Simulation summary

AgInGa in Pmmm, orthorhombic by r2SCAN meta-GGA => λ at the reflectance dip 700 nm, R_min at the reflectivity dip 71 %